First-principles data

According to PBEsol+D3, CaCuP (space group P6_3/mmc) has a cell volume of 104.0 Å³ and a number of formula units Z of 2.
According to SevenNet-l3i5 (machine-learned potential), C2NbSi (space group R3m) has a unit cell volume (hexagonal axes) of 148.8 Å³ and a number of formula units Z of 3.
At the SevenNet-l3i5 (machine-learned potential) level, Ca4Al4P4CN3 (space group I4mm) shows a conventional cell volume of 542.5 Å³, a number of atoms in the cell of 32 and a volume per atom of 16.95 Å³.
According to HSE06, Co3Ga2Al (space group P4/mmm) has a unit-cell volume (Z = 1) of 67.91 Å³.
At the r²SCAN level, CoGe7Pd2Sb (space group P1) shows a unit-cell volume of 201.5 Å³ and a number of atoms in the cell of 11.
According to r²SCAN, BaSrAuGe3 (space group Fmmm) has a cell volume V (Z = 8) of 1272 Å³.
At the HSE06 level, BHfRu3 (space group Pm-3m) shows a unit cell volume (5 atoms) of 67.66 Å³.
At the r2SCAN+rVV10 level, gallium nitride (GaN) (space group P-6m2) shows a volume of the unit cell of 52.53 Å³, a number of formula units Z of 2 and a volume per atom of 13.13 Å³.